Compound; Space group; Functional; Result
TlZnPdF6; Imma; r2SCAN meta-GGA; average spin moment ms per Pd site including the moments it induces 1 Bohr magnetons
Y2Co3Ge; R-3m; r2SCAN meta-GGA; average spin moment ms per Co site including the moments it induces 1.24 Bohr magnetons
CrTiGeO6; P4_2nm; r2SCAN+U; average spin moment ms per Cr site including the moments it induces 2 Bohr magnetons
RbAg2FeV2O8; P-3; r2SCAN+U; average spin moment ms per Fe site including the moments it induces 5 Bohr magnetons
Na2EuInSb2; Pmc21; r2SCAN+U; average spin moment ms per Eu site including the moments it induces 7.11 Bohr magnetons
FrVCl3; P6_3/mmc; r2SCAN+U+rVV10; average spin moment ms per V site including the moments it induces 3 Bohr magnetons
ScTi2W; P4/mmm; r2SCAN meta-GGA; "average spin moment ms per Sc site including the moments it induces 0.82 Bohr magnetons; average spin moment ms per Ti site including the moments it induces 0.37 Bohr magnetons"
ZrCoAu; Cmcm; r2SCAN meta-GGA; average spin moment ms per Co site including the moments it induces 0.93 Bohr magnetons
Y3BeCrS7; P63; r2SCAN meta-GGA; average spin moment ms per Cr site including the moments it induces 2.86 Bohr magnetons
LiBiMnBr6; P-31c; r2SCAN+U+rVV10; average spin moment ms per Mn site including the moments it induces 5 Bohr magnetons
andradite (Ca3Fe2Si3O12); -; r2SCAN+U; average spin moment ms per Fe site including the moments it induces 5 Bohr magnetons
CaCoB14; Imma; r2SCAN meta-GGA; average spin moment ms per Co site including the moments it induces 2.55 Bohr magnetons
Co2Ga3; P-3m1; r2SCAN meta-GGA; average spin moment ms per Co site including the moments it induces 0.66 Bohr magnetons